First-principles data

Within revPBE, hcp zirconium is found to have a cell volume (2 atoms) of 47.63 Å³ and a volume per atom of 23.82 Å³.